First-principles data

ordered Al0.5In0.5Sb [P-4m2] by DFT (LDA) -> cell volume 122.4 Å³, number of atoms in the cell 4
Na3Zr2Sn2N5 [P3m1] by DFT-r2SCAN -> conventional cell volume (Z = 1) 182.3 Å³, volume per atom 15.19 Å³
K3Sc3Se2STe3 [Cm] by PET-OMat-S (machine-learned potential) -> volume of the conventional unit cell 698.1 Å³, number of atoms in the cell 24
Zr6Ga2P [P-62m] by DFT-HSE06 -> unit-cell volume (9 atoms) 179.1 Å³